DFT results

Task: estimate the DFT (PBE) result for corundum-type gallium oxide.
Answer: unit-cell volume (hexagonal axes) 303.2 Å³ and number of atoms in the cell 30

Q: What does DFT (r2SCAN) give for Ni4AlGe (Pmc2_1)?
A: The unit-cell volume is 136.0 Å³ and the number of formula units Z is 2.

Q: What does DFT (r2SCAN) give for Zn4RuO6 (R-3c)?
A: The unit-cell volume (hexagonal axes, Z = 6) is 771.3 Å³.

Q: What does DFT (r2SCAN) give for K2Au3 (Immm)?
A: The unit-cell volume (10 atoms) is 270.3 Å³ and the volume per atom is 27.03 Å³.

Task: estimate the PET-OMAD-S (machine-learned potential) result for rock-salt LaP (Fm-3m).
Answer: unit-cell volume (Z = 4) 215.4 Å³

Q: What does SCAN give for La6Ag2SiGeS14 (P3)?
A: The unit-cell volume is 554.7 Å³ and the number of formula units Z is 1.

Q: What does DFT (PBEsol) give for HfTiNb2Si8 (Imm2)?
A: The unit-cell volume (24 atoms) is 356.3 Å³.

Task: estimate the SevenNet-l3i5 (machine-learned potential) result for WPt2Te6 (C2/m).
Answer: unit-cell volume (18 atoms) 488.6 Å³

Q: What does DFT (r2SCAN) give for Ti3SiO (Cmcm)?
A: The unit-cell volume (Z = 4) is 259.2 Å³ and the volume per atom is 12.96 Å³.

Q: What does DFT (PBE) give for TiCl3 (P63/m)?
A: The unit-cell volume is 289.8 Å³ and the number of atoms in the cell is 8.

Task: estimate the r2SCAN+rVV10 result for Ca2PdSb2 (C2/m).
Answer: unit-cell volume (20 atoms) 508.8 Å³

Task: estimate the DFT (r2SCAN) result for ZrTa2B6 (P6/mmm).
Answer: unit-cell volume 85.14 Å³ and number of formula units Z 1

Q: What does PBE+D3(BJ) give for AlBN2 (P-3m1)?
A: The unit-cell volume (Z = 2) is 97.90 Å³ and the volume per atom is 12.24 Å³.

Q: What does DFT (r2SCAN) give for h-BN-type zinc oxide?
A: The unit-cell volume is 45.40 Å³ and the number of formula units Z is 2.

Q: What does vdW-DF give for LiCl (Pm-3m)?
A: The unit-cell volume is 37.52 Å³ and the number of formula units Z is 1.

Q: What does rev-vdW-DF2 give for germanium diselenide (P4_2/nmc)?
A: The unit-cell volume (Z = 2) is 153.7 Å³.